Calculated properties

compound & space group & system & method & remark & result \\
\hline
amorphous zirconium-oxygen (33.3 at.% Zr and 66.7 at.% O) & - & Tl$_{Zr}$, avg. over sites & HSE06 & this method failed its lab check; a learned potential made the glass & acceptor level (0/-) above E$_v$ 1.12 eV; acceptor level (0/-) below E$_c$ 4.09 eV; double acceptor level (-/2-) above E$_v$ 3.75 eV; double acceptor level (-/2-) below E$_c$ 1.46 eV; triple acceptor level (2-/3-) above E$_v$ 2.75 eV; triple acceptor level (2-/3-) below E$_c$ 2.45 eV \\
MgSnAsP & I2$_1$2$_1$2$_1$ & Cr$_{Sn}$ & r²SCAN+rVV10 with HSE06 band edges & - & donor level (+/0) above E$_v$ 0.10 eV; donor level (+/0) below E$_c$ 1.61 eV; acceptor level (0/-) above E$_v$ 1.14 eV; acceptor level (0/-) below E$_c$ 0.57 eV \\
SrAl2O4 & P63 & Cl on O's site, site 6c at 0.21 0.42 0.82 & r²SCAN with HSE06 band edges & - & transition level (+/-) above E$_v$ 4.81 eV; transition level (+/-) below E$_c$ 1.02 eV \\
InS (indium monosulfide) & Pnnm & Br$_{S}$ & HSE06 & further charges may be stable & donor level (+/0) above E$_v$ 2.17 eV; donor level (+/0) below E$_c$ 0.03 eV \\
Ba$_2$SrAs$_4$ & Fdd2 & Te$_{As}$, 16b site (0.09, 0.33, 1.0) & HSE06 & - & donor level (+/0) above E$_v$ 0.58 eV; donor level (+/0) below E$_c$ 0.59 eV; acceptor level (0/-) above E$_v$ 0.82 eV; acceptor level (0/-) below E$_c$ 0.36 eV \\
zircon-type hafnium silicate & - & La$_{Hf}$–B$_{Si}$ pair & HSE06 & the host may rearrange around B_Si–La_Hf(+1) & donor level (+/0) above E$_v$ 0.22 eV; donor level (+/0) below E$_c$ 7.02 eV \\
BaSi$_7$P$_{10}$ & P1 & S$_{P}$, crystallographic site 1a located at 0.54, 0.17, 0.91 & r²SCAN with HSE06 band edges & - & donor level (+/0) above E$_v$ 1.35 eV; donor level (+/0) below E$_c$ 0.03 eV \\
HgIn$_4$As$_4$Se & R3m & Hg$_{In}$, crystallographic site 3a located at 0, 0, 0.6 & HSE06 & - & acceptor level (0/-) above E$_v$ 0.03 eV; acceptor level (0/-) below E$_c$ 0.27 eV \\
chalcopyrite silver gallium sulfide & - & S$_{Ga}$ & HSE06 & - & double donor level (2+/+) above E$_v$ 0.11 eV; double donor level (2+/+) below E$_c$ 2.13 eV; donor level (+/0) above E$_v$ 0.23 eV; donor level (+/0) below E$_c$ 2.02 eV; acceptor level (0/-) above E$_v$ 1.09 eV; acceptor level (0/-) below E$_c$ 1.16 eV \\
BaB$_2$Se$_4$ & Cc & F$_{Se}$, crystallographic site 4a located at 0.1, 0.22, 0.53 & r²SCAN+rVV10 with HSE06 band edges & further charges may be stable & transition level (+/-) above E$_v$ 2.44 eV; transition level (+/-) below E$_c$ 0.48 eV \\
LiBaAs & P$\bar{6}$m2 & Eu$_{Li}$ & HSE06 & further charges may be stable & donor level (+/0) above E$_v$ 0.81 eV; donor level (+/0) below E$_c$ 0.42 eV \\
ZnIn$_2$Te$_3$Se & P1 & V$_{Zn}$ & DD-RSH-CAM & further charges may be stable & double acceptor level (-/2-) above E$_v$ 0.95 eV; double acceptor level (-/2-) below E$_c$ 0.95 eV \\
Tb$_2$SiCl$_2$ & P$\bar{3}$m1 & Cl$_{Si}$ & HSE06 & further charges may be stable; 4f levels left out & triple donor level (3+/2+) above E$_v$ 0.11 eV; triple donor level (3+/2+) below E$_c$ 0.08 eV; double donor level (2+/+) above E$_v$ 0.15 eV; double donor level (2+/+) below E$_c$ 0.03 eV; donor level (+/0) above E$_v$ 0.19 eV; donor level (+/0) below E$_c$ 0.00 eV \\
amorphous ZnSnO3 & - & holes trapped by the film itself, mean over sites & r2SCAN & the same calculation in HSE06 failed its lab check; a learned potential made the glass & double donor level (2+/+) above E$_v$ -0.08 eV; donor level (+/0) above E$_v$ -0.02 eV; transition level (2+/0) above E$_v$ -0.05 eV \\
Hf$_7$ZrO$_{16}$ & P$\bar{1}$ & Zr$_{i}$ & HSE06 & further charges may be stable & donor level (+/0) above E$_v$ 4.57 eV; donor level (+/0) below E$_c$ 1.02 eV \\
Li$_3$Zn$_2$SbO$_6$ & C2/m & W$_{Sb}$ & r²SCAN with HSE06 band edges & - & acceptor level (0/-) above E$_v$ 4.20 eV \\
La4Al2O9 & P21/c & N on O's site, site 4e at 0.06 0.74 0.88 & r²SCAN with HSE06 band edges & - & triple donor level (3+/2+) above E$_v$ 1.16 eV; triple donor level (3+/2+) below E$_c$ 4.55 eV; acceptor level (0/-) above E$_v$ 2.24 eV; acceptor level (0/-) below E$_c$ 3.47 eV \\
HfO2 & Pca21 & Al on Hf's site next to La on Hf's site & HSE06 & the host may rearrange around Al_Hf–La_Hf(0) & transition level (0/2-) above E$_v$ 1.59 eV; transition level (0/2-) below E$_c$ 4.50 eV \\
RbLiMoO$_4$ (rubidium lithium molybdate) & Cc & V$_{Rb}$ & r²SCAN with HSE06 band edges & further charges may be stable & acceptor level (0/-) above E$_v$ 1.50 eV; acceptor level (0/-) below E$_c$ 4.63 eV \\
alpha-gallium nitride & - & Ge$_{Ga}$–Cd$_{Ga}$ pair & r2SCAN & - & donor level (+/0) above E$_v$ -0.09 eV \\
Ta$_2$Pt$_3$Se$_8$ & Pbam & Mo$_{Ta}$ & r²SCAN with HSE06 band edges & further charges may be stable & donor level (+/0) above E$_v$ 0.81 eV; donor level (+/0) below E$_c$ 0.36 eV \\
HfZrO4 & Pc & Y on Zr's site next to interstitial H, an ordered alloy & HSE06 & - & donor level (+/0) above E$_v$ 0.47 eV; donor level (+/0) below E$_c$ 5.11 eV; transition level (0/2-) above E$_v$ 4.03 eV; transition level (0/2-) below E$_c$ 1.55 eV \\
MgInAlTe4 & I-4 & Sc on Mg's site & r²SCAN+rVV10 with HSE06 band edges & - & donor level (+/0) above E$_v$ 1.67 eV; donor level (+/0) below E$_c$ 0.51 eV; acceptor level (0/-) above E$_v$ 1.85 eV; acceptor level (0/-) below E$_c$ 0.34 eV \\
Ca2BiVO6 & Cmc21 & Sn on Bi's site & DD-RSH-CAM & - & donor level (+/0) above E$_v$ 2.95 eV; donor level (+/0) below E$_c$ 2.53 eV; acceptor level (0/-) above E$_v$ 3.06 eV; acceptor level (0/-) below E$_c$ 2.42 eV \\